DFT results

BaS₂F₁₀ [C2/c, no. 15] by r2SCAN+rVV10 -> electron effective mass parallel to the layers 6.4 m_e, electron DOS effective mass 9.8 m_e, conduction band effective density of states Nc at 300 K 7.6e+20 cm⁻³, energy separation to the next conduction band 0.00 eV, mh* 11 m_e, in-plane hole mass 13 m_e
C₁₂H₂₄Ba₂Cl₂N₄NiO₁₈ [P1̄, no. 2] by r2SCAN+U+rVV10 -> electron effective mass parallel to the layers 49 m_e, electron DOS effective mass 11 m_e, conduction band effective density of states Nc at 300 K 8.9e+20 cm⁻³, ΔE to next CB (same spin) 0.04 eV, separation between Ec↑ and Ec↓ 0.02 eV, mh* 19 m_e
CaMnCl4 [P2/m] by r2SCAN+U+rVV10 -> electron effective mass parallel to the layers 1.4 m_e, electron DOS effective mass 3.8 m_e, conduction band effective density of states Nc at 300 K 1.8e+20 cm⁻³, ΔE to next CB (same spin) 0.39 eV, mh* 2.8 m_e, in-plane hole mass 2.2 m_e
Ba(SCN)Cl·H₂O [Pnma, no. 62] by r2SCAN+rVV10 -> electron effective mass parallel to the layers 1.8 m_e, electron DOS effective mass 3.9 m_e, conduction band effective density of states Nc at 300 K 1.9e+20 cm⁻³, energy separation to the next conduction band 0.00 eV, mh* 10 m_e, in-plane hole mass 7.7 m_e
ZnV₂O₂F₈ [P1̄, no. 2] by r2SCAN+rVV10 -> electron effective mass parallel to the layers 11 m_e, electron DOS effective mass 18 m_e, conduction band effective density of states Nc at 300 K 1.9e+21 cm⁻³, energy separation to the next conduction band 0.00 eV, mh* 5.9 m_e, in-plane hole mass 4.7 m_e
C₄H₆NiO₆ [P2₁/c, no. 14] by r2SCAN+U+rVV10 -> electron effective mass parallel to the layers 26 m_e, electron DOS effective mass 9.4 m_e, conduction band effective density of states Nc at 300 K 7.3e+20 cm⁻³, ΔE to next CB (same spin) 0.12 eV, mh* 5.0 m_e, in-plane hole mass 4.3 m_e
CoW₂Cl₁₀ [Cc, no. 9] by r2SCAN+U+rVV10 -> electron effective mass parallel to the layers 3.7 m_e, electron DOS effective mass 2.9 m_e, conduction band effective density of states Nc at 300 K 1.2e+20 cm⁻³, ΔE to next CB (same spin) 0.02 eV, separation between Ec↑ and Ec↓ 0.73 eV, mh* 7.6 m_e
LiTi₂Cl₆ [C2/m, no. 12] by r2SCAN+U+rVV10 -> electron effective mass parallel to the layers 10 m_e, electron DOS effective mass 9.1 m_e, conduction band effective density of states Nc at 300 K 6.9e+20 cm⁻³, ΔE to next CB (same spin) 0.65 eV, separation between Ec↑ and Ec↓ 1.40 eV, mh* 6.6 m_e